Simulation summary

Q: What does r2SCAN+rVV10 give for orthorhombic PaNCl in Pmmn, No. 59?
A: The in-plane mh* is 3.2 m₀, the mh* (DOS) is 11 m₀, the Nv at room temperature is 8.7e+20 cm^-3, the energy offset ΔE to the next same-spin valence band is 0.00 eV and the splitting between the highest spin-up and highest spin-down valence states is 2.78 eV.

Q: What does r2SCAN+U+rVV10 give for triclinic NiBrCl2 in P-1, No. 2?
A: The in-plane mh* is 2.1 m₀, the mh* (DOS) is 4.2 m₀, the Nv at room temperature is 2.2e+20 cm^-3, the energy offset ΔE to the next same-spin valence band is 0.52 eV and the splitting between the highest spin-up and highest spin-down valence states is 0.00 eV.